DFT results

Task: estimate the BLYP result for MgCa (No. 221) (cell parameters taken from CaZn) (remark: without LO-TO splitting).
Answer: highest phonon wavenumber at q = 0 (without LO–TO splitting) 253 cm-1

Q: What does r²SCAN give for ZnAgAsSe$_{4}$ (No. 82) (remark: without LO-TO splitting)?
A: The highest phonon wavenumber at q = 0 (without LO–TO splitting) is 279 cm-1.